## Al5 In1 P6 in C222
optPBE-vdW results
unit-cell volume (Z = 2): 523.4 Å³

## K4 Li4 S3 Te1 in I4mm
PET-OMAD-S (machine-learned potential) results
unit-cell volume: 555.1 Å³
number of formula units Z: 2

## Ge1 Ru3 in P4/mmm
PBEsol results
unit-cell volume: 53.64 Å³
number of formula units Z: 1

## N1 S1 Sc2 in P6₃/mmc
r2SCAN results
unit-cell volume: 114.8 Å³
number of formula units Z: 2

## Ge3 Pt6 Si1 in C2/m
HSE06 results
unit-cell volume (20 atoms): 314.0 Å³

## Mo1 Os2 Te8 W3 in P1
PBEsol results
unit-cell volume: 346.3 Å³
number of formula units Z: 1

## Lu2 Se1 Sn1 in R-3m
PET-OMat-S (machine-learned potential) results
unit-cell volume (hexagonal axes, 12 atoms): 309.3 Å³
volume per atom: 25.77 Å³

## Ca1 Lu2 S5 Se1 Zr1 in P1
r2SCAN+rVV10 results
unit-cell volume: 239.5 Å³
number of formula units Z: 1
volume per atom: 23.95 Å³

## Bi1 O4 Ta1 in Pnna
HSE06+D3 results
unit-cell volume: 323.0 Å³
number of atoms in the cell: 24

## Co3 Ni2 Y1 in P6/mmm
r2SCAN+rVV10 results
unit-cell volume: 80.88 Å³
number of formula units Z: 1

## As1 In1 La1 Zn2 in P4/nmm
WC results
unit-cell volume: 214.6 Å³
number of atoms in the cell: 10

## CdGa₂O₄ spinel
SevenNet-0+D3(BJ) (machine-learned potential) results
unit-cell volume (56 atoms): 657.0 Å³

## As16 Cd7 In6 Si4 in I-43m
r2SCAN+rVV10 results
unit-cell volume (Z = 2): 1681 Å³

## Hg1 N1 Sb1 Ti1 in P3m1
SevenNet-0 (machine-learned potential) results
unit-cell volume: 92.84 Å³
number of atoms in the cell: 4

## Lu1 Se5 in Cmcm
rev-vdW-DF2 results
unit-cell volume (24 atoms): 639.6 Å³
volume per atom: 26.65 Å³

## Au1 Bi8 Pt3 in R-3
r2SCAN+rVV10 results
unit-cell volume (hexagonal axes, 36 atoms): 938.2 Å³